DFT results

* PF5 (space group P63/mmc): rev-vdW-DF2 lattice energy 32.8 kJ/mol